When antisite Se on the Zn sublattice (SeZn) in Rh2 Se4 Zn1 (Fd-3m, No. 227) (in the growth that favours it most) is calculated with r²SCAN with HSE06 band edges (remark: further charges may be stable), the formation energy in the +2 charge state with the Fermi level at the valence band maximum is 1.19 eV and the formation energy in the 0 charge state with the Fermi level at the valence band maximum is 1.59 eV.
We ran r²SCAN on As1 Cu2 La1 Sb1 (P4/nmm, No. 129) and found that its mean atoms-in-molecules (AIM) charge on La is 1.61 e, its mean atoms-in-molecules (AIM) charge on Cu is -0.04 e, its mean atoms-in-molecules (AIM) charge on Sb is -0.77 e and its mean atoms-in-molecules (AIM) charge on As is -0.75 e.
We ran r²SCAN with HSE06 band edges on a Li-for-Ca substitution (LiCa) in Ca2 Hf1 O6 Zr1 (P21/c, No. 14) and found that its unpaired-spin count for q = +2 is 1, its unpaired-spin count for q = +1 is 0.00, its unpaired-spin count for q = 0 is 1 and its unpaired-spin count for q = -1 is 0.00.
When an O self-interstitial (O_i) in Si-N-O glass (40 at.% N and 20 at.% O, balance Si) is calculated with HSE06 (remark: this method failed its lab check in oxides; a learned potential made the glass), the standard deviation over sites of the 0/-1 transition level above the valence band edge is 0.81 eV, the standard deviation over sites of the -1/-2 transition level above the valence band edge is 0.55 eV and the standard deviation over sites of the 0/-2 transition level above the valence band edge is 0.50 eV.
When CuH10C10P2O2I (C2, No. 5) is calculated with r²SCAN+rVV10, the occupation n_3p per P atom is 3.1, the barycentre of the filled part of the P 3p band referenced to the valence band edge E_v is -3.51 eV, the occupation n_2p per O atom is 4.6, the barycentre of the filled part of the O 2p band referenced to the valence band edge E_v is -5.84 eV, the occupation n_5p per I atom is 5.5 and the barycentre of the filled part of the I 5p band referenced to the valence band edge E_v is -2.17 eV.
When Hf1 In1 Sc2 (P4/mmm, No. 123) is calculated with LDA, the DOS within ~0.4 eV of E_F is 1.017 states/eV per atom.
We ran GGA-PBEsol on Co4 P1 Si3 Y2 (P4mm, No. 99) (spins alternating (101) planes) and found that its DOS within ~0.2 eV of E_F is 0.671 states/eV per atom, its maximum spin magnetic moment on a single atom is 0.000 Bohr magnetons and its energy relative to the ferromagnetically initialized state is 1.68 meV per Co atom.
We ran r²SCAN+U on O9 Ti2 Zr7 (P-62m, No. 189) and found that its cell volume per atom is 12.4 Å³/atom.
We ran r²SCAN on Cu2AlBS4 (I-4) (at 600 K) and found that its cutoff frequency for 50% of the phonon heat transport is 42 1/cm and its cutoff frequency for 90% of the phonon heat transport is 79 1/cm.
When Co1 Y8 (P-62m, No. 189) is calculated with r²SCAN, the Y–Co nearest-neighbor distance is 2.84 angstrom and the nearest-neighbour Y–Y distance is 3.40 angstrom.
We ran r²SCAN+rVV10 with HSE06 band edges on P-4m2 AlInP2(100) [zincblende (110)] on F-43m SiGe(110) (remark: not checked against measurements) and found that its valence band discontinuity ΔE_v (positive if higher in AlInP2) is -1.06 eV and its conduction band discontinuity ΔE_c (positive if higher in AlInP2) is 0.11 eV.
When Ag1 Hf1 S4 Y1 (Imma, No. 74) is calculated with r²SCAN, the silver electric field gradient (V_zz) is 0.90 ×10²¹ V/m², the EFG asymmetry parameter η at the Ag site is 0.18, the yttrium electric field gradient (V_zz) is 3.49 ×10²¹ V/m², the EFG asymmetry parameter η at the Y site is 0.90, the hafnium electric field gradient (V_zz) is -9.08 ×10²¹ V/m² and the EFG asymmetry parameter η at the Hf site is 0.23.